First-principles data

Task: estimate the r2SCAN result for TiGeSb (P4/nmm).
Answer: unscreened intraband plasma energy 4.06 eV, unscreened plasma energy (minimum over polarisation directions) 2.34 eV, first (lowest) plasmon energy 17.79 eV, αs (opaque sample) 48 %, visible light transmittance of a 10 nm film 15 % and hyperbolic window width 0.00 eV

Q: What does r2SCAN give for hexagonal LaRh6GeSb3 (P-6m2, no. 187)?
A: The unscreened intraband plasma energy is 3.23 eV, the unscreened plasma energy (minimum over polarisation directions) is 3.10 eV, the first (lowest) plasmon energy is 17.02 eV, the αs (opaque sample) is 48 %, the visible light transmittance of a 10 nm film is 19 % and the hyperbolic window width is 0.00 eV.

Task: estimate the r2SCAN result for cubic BaMg3Cu (Pm-3m, no. 221).
Answer: unscreened intraband plasma energy 3.14 eV, first (lowest) plasmon energy 9.73 eV, plasmonic quality factor −ε1/ε2 at 633 nm 0.02, αs (opaque sample) 46 %, visible light transmittance of a 10 nm film 24 % and average interband dielectric loss factor ε″ over the 800–2500 nm band 20

Q: What does r2SCAN give for hexagonal Ti4AgGaC2 (P63/mmc, no. 194)?
A: The unscreened intraband plasma energy is 3.14 eV, the unscreened plasma energy (minimum over polarisation directions) is 1.54 eV, the first (lowest) plasmon energy is 13.23 eV, the αs (opaque sample) is 47 %, the visible light transmittance of a 10 nm film is 29 % and the hyperbolic window width is 0.00 eV.

Q: What does r2SCAN give for CuAgZn6 (P-6m2)?
A: The unscreened intraband plasma energy is 8.98 eV, the unscreened plasma energy (minimum over polarisation directions) is 8.90 eV, the first (lowest) plasmon energy is 12.11 eV, the αs (opaque sample) is 24 %, the visible light transmittance of a 10 nm film is 15 % and the hyperbolic window width is 0.00 eV.

Q: What does r2SCAN give for tetragonal V3CrMn4 (P4/mmm, no. 123)?
A: The unscreened intraband plasma energy is 4.41 eV, the unscreened plasma energy (minimum over polarisation directions) is 4.32 eV, the first (lowest) plasmon energy is 15.40 eV, the αs (opaque sample) is 47 %, the visible light transmittance of a 10 nm film is 27 % and the hyperbolic window width is 0.00 eV.

Q: What does r2SCAN give for YMgRh2 (P4/mmm)?
A: The unscreened intraband plasma energy is 5.14 eV, the unscreened plasma energy (minimum over polarisation directions) is 4.59 eV, the first (lowest) plasmon energy is 12.56 eV, the plasmonic quality factor −ε1/ε2 at 633 nm is 0.21, the αs (opaque sample) is 42 % and the visible light transmittance of a 10 nm film is 28 %.

Q: What does r2SCAN give for Ni2RuPtAl4 (R-3m)?
A: The unscreened intraband plasma energy is 5.14 eV, the unscreened plasma energy (minimum over polarisation directions) is 4.77 eV, the first (lowest) plasmon energy is 20.28 eV, the plasmonic quality factor −ε1/ε2 at 633 nm is 0.56, the αs (opaque sample) is 38 % and the visible light transmittance of a 10 nm film is 41 %.

Task: estimate the r2SCAN result for orthorhombic Pd6ZnAl (Cmmm, no. 65).
Answer: unscreened intraband plasma energy 4.14 eV, unscreened plasma energy (minimum over polarisation directions) 3.77 eV, plasmonic quality factor −ε1/ε2 at 633 nm 0.13, αs (opaque sample) 36 %, visible light transmittance of a 10 nm film 22 % and hyperbolic window width 0.00 eV

Task: estimate the r2SCAN result for orthorhombic K3Hg2 (Immm, no. 71).
Answer: unscreened intraband plasma energy 3.21 eV, unscreened plasma energy (minimum over polarisation directions) 2.28 eV, first (lowest) plasmon energy 2.95 eV, photon-energy span of the clear window above the plasmon 0.43 eV, plasmonic quality factor −ε1/ε2 at 633 nm 2.8 and αs (opaque sample) 36 %

Task: estimate the r2SCAN result for tetragonal TaNb4Sb4 (I4/m, no. 87).
Answer: unscreened intraband plasma energy 2.63 eV, unscreened plasma energy (minimum over polarisation directions) 2.45 eV, first (lowest) plasmon energy 18.96 eV, αs (opaque sample) 47 %, visible light transmittance of a 10 nm film 25 % and hyperbolic window width 0.00 eV

Q: What does r2SCAN give for ErPtGe (Pnma)?
A: The unscreened intraband plasma energy is 4.21 eV, the unscreened plasma energy (minimum over polarisation directions) is 3.71 eV, the first (lowest) plasmon energy is 16.42 eV, the αs (opaque sample) is 49 %, the visible light transmittance of a 10 nm film is 34 % and the hyperbolic window width is 0.00 eV.

Task: estimate the r2SCAN result for orthorhombic Ti4Mo3Cu (Pmmm, no. 47).
Answer: unscreened intraband plasma energy 5.00 eV, unscreened plasma energy (minimum over polarisation directions) 3.65 eV, first (lowest) plasmon energy 11.74 eV, plasmonic quality factor −ε1/ε2 at 633 nm 0.13, αs (opaque sample) 34 % and visible light transmittance of a 10 nm film 18 %

Task: estimate the r2SCAN result for Ca3Mg2Ga4 (C2/m).
Answer: unscreened intraband plasma energy 3.51 eV, unscreened plasma energy (minimum over polarisation directions) 2.92 eV, first (lowest) plasmon energy 12.06 eV, plasmonic quality factor −ε1/ε2 at 633 nm 0.09, αs (opaque sample) 41 % and visible light transmittance of a 10 nm film 24 %

Task: estimate the r2SCAN result for Ti3Au4Al2 (P-3m1).
Answer: unscreened intraband plasma energy 3.18 eV, unscreened plasma energy (minimum over polarisation directions) 3.05 eV, first (lowest) plasmon energy 12.83 eV, αs (opaque sample) 45 %, visible light transmittance of a 10 nm film 25 % and hyperbolic window width 0.00 eV

Task: estimate the r2SCAN result for tetragonal ScNi4Si2 (P42/mnm, no. 136).
Answer: unscreened intraband plasma energy 3.49 eV, unscreened plasma energy (minimum over polarisation directions) 2.97 eV, first (lowest) plasmon energy 18.18 eV, plasmonic quality factor −ε1/ε2 at 633 nm 0.31, αs (opaque sample) 39 % and visible light transmittance of a 10 nm film 29 %